DFT results

crystal; symmetry; system; functional; remark; result
C8H20AuF6N4P; C2/m; at 2 GPa; rVV10; doubtful; hole mass (harmonic mean over directions) 2.858 m_e
GaPTe₂Se₂; P1; -; HSE; -; "shear modulus (Hill average) 11.50 GPa; Young's modulus (Hill average) 28.05 GPa; Poisson's ratio (Hill average) 0.220; longitudinal speed of sound in a polycrystal 2.635 km/s; transverse speed of sound in a polycrystal 1.579 km/s; elastic Debye temperature 165.8 K"